{"compound": "Na3SbTe3", "space_group": "P213", "method": "r²SCAN+rVV10", "occupied Te 5p band center relative to the valence band maximum [eV]": -1.32}
{"compound": "Li2ZnSnSe4", "space_group": "Pc", "method": "r2SCAN", "occupied Se 4p band center relative to the valence band maximum [eV]": -1.71}
{"compound": "GeTeBr", "space_group": "C2/m", "method": "r²SCAN+rVV10", "occupied Te 5p band center relative to the valence band maximum [eV]": -3.03, "4p orbital population per Br atom (occupied states)": 5.3, "occupied Br 4p band center relative to the valence band maximum [eV]": -2.86}
{"compound": "BaBiCuTe3", "space_group": "P21/m", "method": "r²SCAN+rVV10", "occupied Cu 3d band center relative to the valence band maximum [eV]": -2.16, "5s orbital population per Te atom (occupied states)": 1.8, "occupied Te 5s band center relative to the valence band maximum [eV]": -11.13, "5p orbital population per Te atom (occupied states)": 4.8, "occupied Te 5p band center relative to the valence band maximum [eV]": -2.69}
{"compound": "Cs2TlCd2Cl7", "space_group": "I4/mmm", "method": "r²SCAN+rVV10", "occupied Cd 4d band center relative to the valence band maximum [eV]": -6.64, "3p orbital population per Cl atom (occupied states)": 5.7, "occupied Cl 3p band center relative to the valence band maximum [eV]": -1.22}
{"compound": "Hg3PaTe2Cl6", "space_group": "P21/c", "method": "r²SCAN+rVV10", "occupied Te 5s band center relative to the valence band maximum [eV]": -12.44, "5p orbital population per Te atom (occupied states)": 4.4, "occupied Te 5p band center relative to the valence band maximum [eV]": -3.67, "3p orbital population per Cl atom (occupied states)": 5.4, "occupied Cl 3p band center relative to the valence band maximum [eV]": -4.09}
{"compound": "K3Ca2NpSe6", "space_group": "C2/m", "method": "r²SCAN+rVV10", "occupied Se 4p band center relative to the valence band maximum [eV]": -1.36}
{"compound": "LaBiTe", "space_group": "Pnma", "method": "r²SCAN+rVV10", "occupied Bi 6p band center relative to the valence band maximum [eV]": -2.33, "5s orbital population per Te atom (occupied states)": 1.7, "occupied Te 5s band center relative to the valence band maximum [eV]": -10.98, "5p orbital population per Te atom (occupied states)": 4.5, "occupied Te 5p band center relative to the valence band maximum [eV]": -2.59}
{"compound": "TlAgMnCl5", "space_group": "P-1", "method": "r²SCAN+U+rVV10", "occupied Mn 3d band center relative to the valence band maximum [eV]": -3.24, "3p orbital population per Cl atom (occupied states)": 5.5, "occupied Cl 3p band center relative to the valence band maximum [eV]": -2.57}